Simulation summary

We ran r²SCAN on CoBaN (space group P6₃/mmc, No. 194) and found that its unit cell volume (18 atoms) is 383.4 Å³.

When beta-cristobalite SiO2 (space group I-42d) is calculated with non-SCC DFTB (tight binding), the unit cell volume is 168.9 Å³ and the number of formula units Z is 4.

When InTlAg₂S₄ (space group I4̄, No. 82) is calculated with BEEF-vdW, the unit cell volume (Z = 2) is 425.7 Å³.

We ran r2SCAN+U+rVV10 on CuSiO₃ (space group Amm2, No. 38) and found that its unit cell volume is 126.9 Å³ and its number of atoms in the cell is 10.

We ran SCAN on wurtzite GaP (space group P63mc) and found that its unit cell volume is 80.86 Å³ and its number of formula units Z is 2.

We ran r²SCAN on NaCuFe2S4 (space group P21/m) and found that its unit cell volume (Z = 2) is 332.2 Å³.

We ran r²SCAN on Ga₂RhNi (space group P4/mmm, No. 123) and found that its unit cell volume (Z = 1) is 51.48 Å³.

When IrAl3 (space group C2/m) is calculated with GGA-PBE, the unit cell volume (Z = 2) is 118.5 Å³ and the volume per atom is 14.82 Å³.

We ran r2SCAN+rVV10 on 2H-WTe₂ (space group P6₃/mmc, No. 194) and found that its unit cell volume is 154.2 Å³ and its number of formula units Z is 2.

When ZnLa₄ (space group I4/mmm, No. 139) is calculated with r²SCAN, the unit cell volume is 329.4 Å³, the number of atoms in the cell is 10 and the volume per atom is 32.94 Å³.

When RbIn (space group Fd-3m) is calculated with PET-OMat-S (machine-learned potential), the unit cell volume (Z = 8) is 601.3 Å³.

When VTeS (space group R3m, No. 160) is calculated with r2SCAN+rVV10, the unit cell volume (hexagonal axes, Z = 3) is 191.3 Å³.

We ran r²SCAN on Zn2GeO4 (space group Cmmm) and found that its unit cell volume is 146.0 Å³ and its number of atoms in the cell is 14.

When Co₂B₂O₅ (space group P1̄, No. 2) is calculated with r²SCAN, the unit cell volume (Z = 2) is 173.5 Å³ and the volume per atom is 9.640 Å³.

When Co₃NP (space group Cmcm, No. 63) is calculated with GGA-PBEsol, the unit cell volume (20 atoms) is 186.6 Å³.

When Ga4AlN2As3 (space group R3m) is calculated with CHGNet 0.3.0 (machine-learned potential) (remark: doubtful: it relaxed to a cell whose proportions differ from the given one's by over 8%), the unit cell volume (hexagonal axes) is 538.3 Å³ and the number of atoms in the cell is 30.

We ran PET-OMat-S (machine-learned potential) on CuYSi (space group P4/nmm, No. 129) and found that its unit cell volume (6 atoms) is 110.4 Å³ and its volume per atom is 18.40 Å³.

We ran rev-vdW-DF2 on MgBiSiF₉ (space group R3c, No. 161) and found that its unit cell volume (hexagonal axes) is 946.8 Å³ and its number of formula units Z is 6.

We ran r2SCAN+rVV10 on Zn₃SbTe₂ (space group P3m1, No. 156) and found that its unit cell volume is 167.1 Å³, its number of formula units Z is 1 and its volume per atom is 27.85 Å³.

When In₂ScTe₄ (space group C2/m, No. 12) is calculated with r2SCAN+D3(BJ), the unit cell volume (14 atoms) is 476.0 Å³.

We ran r²SCAN on In3NAsSb (space group Cm) and found that its unit cell volume (24 atoms) is 609.1 Å³.

We ran r²SCAN on Ti₃As₄Se₂S₄ (space group P3̄m1, No. 164) and found that its unit cell volume (13 atoms) is 291.7 Å³ and its volume per atom is 22.44 Å³.

We ran r2SCAN+D3 on NdAlGe (space group I41md) and found that its unit cell volume is 262.8 Å³ and its number of formula units Z is 4.

When Cu₃SrO₄ (space group Pm3̄n, No. 223) is calculated with r²SCAN, the unit cell volume is 182.2 Å³ and the number of formula units Z is 2.